Calculated properties

Ca(OH)Cl·5H<sub>2</sub>O (#5) by r2SCAN -> cell volume 310.5 Å³, number of atoms in the cell 38, volume per atom 8.170 Å³
NbFeAl (Amm2) by r2SCAN -> cell volume 348.5 Å³, number of formula units Z 8, volume per atom 14.52 Å³